SrCaZnBiAs (Cmc2_1) | HSE06 | cell volume (Z = 4) 578.8 Å³ | volume per atom 28.94 Å³
CuSnO2 (P4mm) | LDA | cell volume 58.14 Å³ | number of atoms in the cell 4
Hg3ZnSe2Te2 (R3m) | PBEsol | cell volume (hexagonal axes, 24 atoms) 719.4 Å³ | volume per atom 29.97 Å³
CoRuGeSi (P4mm) | PET-OMat-S (machine-learned potential) | cell volume 52.56 Å³ | number of formula units Z 1
CuGa3Sb2Te2 (P-4m2) | PET-MAD-S 1.6 (machine-learned potential) | cell volume (8 atoms) 225.7 Å³ | volume per atom 28.22 Å³
columbite MgNb2O6 | HSE06 | cell volume (Z = 4) 406.8 Å³
Pt2S2SeTe (Cm) | LDA | cell volume 227.5 Å³ | number of formula units Z 2 | volume per atom 18.96 Å³
Ge5Si (Imm2) | PET-MAD-S 1.6 (machine-learned potential) | cell volume 268.8 Å³ | number of atoms in the cell 12 | volume per atom 22.40 Å³